{"compound": "MoRhAg", "space_group": "#44", "method": "HSE", "unit cell volume (Z = 2) [Å³]": 90.18}
{"compound": "Sr2ZrTaO6", "space_group": "#225", "method": "MACE-MPA-0 (machine-learned potential)", "unit cell volume [Å³]": 560.1, "number of atoms in the cell": 40}
{"compound": "LaScAl4", "space_group": "#166", "method": "r²SCAN", "unit cell volume (hexagonal axes) [Å³]": 734.4, "number of atoms in the cell": 36}
{"compound": "ZrTa2Os3Si3", "space_group": "#46", "method": "GGA-PBE", "unit-cell volume (Z = 4) [Å³]": 550.1}
{"compound": "Cd3Be5Se4Te4", "space_group": "R3m", "method": "PET-OMat-S (machine-learned potential)", "unit cell volume (hexagonal axes) [Å³]": 1177, "number of formula units Z": 3}
{"compound": "Hg2TeS", "space_group": "#115", "method": "PET-OMAD-S (machine-learned potential)", "unit cell volume [Å³]": 119.2, "number of formula units Z": 1}
{"compound": "zinc-blende InP", "space_group": "#216", "method": "SevenNet-0 (machine-learned potential)", "unit-cell volume [Å³]": 211.4, "number of atoms in the cell": 8}
{"compound": "Li2YUF8", "space_group": "#82", "method": "r²SCAN+U", "unit cell volume (24 atoms) [Å³]": 307.2}
{"compound": "rock-salt SnSe", "space_group": "#225", "method": "PW91", "cell volume V [Å³]": 220.7, "number of formula units Z": 4, "volume per atom [Å³]": 27.58}
{"compound": "Rh4Zn3Si", "space_group": "I4/mmm", "method": "r²SCAN", "cell volume [Å³]": 208.2, "number of formula units Z": 2}
{"compound": "CuGaSnS4", "space_group": "#82", "method": "r²SCAN+rVV10", "unit cell volume (14 atoms) [Å³]": 301.1, "volume per atom [Å³]": 21.51}
{"compound": "vacancy-ordered double perovskite Cs2MoCl6", "space_group": "Fm-3m", "method": "MACE-MPA-0 (machine-learned potential)", "volume of the unit cell (36 atoms) [Å³]": 1254, "volume per atom [Å³]": 34.82}
{"compound": "La3Ni2Zn6", "space_group": "#71", "method": "GGA-PBE", "unit cell volume [Å³]": 448.1, "number of atoms in the cell": 22}
{"compound": "Ag2CuSn", "space_group": "#25", "method": "PET-OMAD-S (machine-learned potential)", "cell volume V (Z = 2) [Å³]": 134.0, "volume per atom [Å³]": 16.75}
{"compound": "Y4CoIrPd", "space_group": "#10", "method": "SevenNet-l3i5 (machine-learned potential)", "volume of the conventional unit cell [Å³]": 324.4, "number of atoms in the cell": 14, "volume per atom [Å³]": 23.17}
{"compound": "In3N2", "space_group": "#12", "method": "HSE06+D3(BJ)", "cell volume [Å³]": 145.7, "number of formula units Z": 2}
{"compound": "Ba2TlSbO6", "space_group": "Fm-3m", "method": "GGA-PBEsol", "unit cell volume [Å³]": 596.4, "number of atoms in the cell": 40, "volume per atom [Å³]": 14.91}
{"compound": "Cs2Te2S", "space_group": "#62", "method": "r²SCAN+rVV10", "conventional cell volume [Å³]": 782.4, "number of atoms in the cell": 20}
{"compound": "bcc Li", "method": "GGA-PBE", "conventional cell volume [Å³]": 40.55, "number of atoms in the cell": 2, "volume per atom [Å³]": 20.27}
{"compound": "Al4Te2SeS", "space_group": "#156", "method": "MACE-MPA-0+D3(BJ) (machine-learned potential)", "unit cell volume [Å³]": 211.0, "number of formula units Z": 1, "volume per atom [Å³]": 26.38}
{"compound": "PbSn2As2", "space_group": "#166", "method": "optB86b-vdW", "unit cell volume (hexagonal axes) [Å³]": 401.4, "number of formula units Z": 3, "volume per atom [Å³]": 26.76}
{"compound": "NaMnAlO4", "space_group": "#59", "method": "r²SCAN", "conventional cell volume [Å³]": 308.0, "number of atoms in the cell": 28, "volume per atom [Å³]": 11.00}
{"compound": "VFeSi", "space_group": "P-62m", "method": "r²SCAN", "unit-cell volume (Z = 3) [Å³]": 110.2, "volume per atom [Å³]": 12.24}
{"compound": "BiMnF6", "space_group": "#148", "method": "GGA-PBEsol", "remark": "doubtful: it relaxed to a cell whose proportions differ from the given one's by over 8%", "volume of the unit cell (hexagonal axes) [Å³]": 414.6, "number of atoms in the cell": 24, "volume per atom [Å³]": 17.28}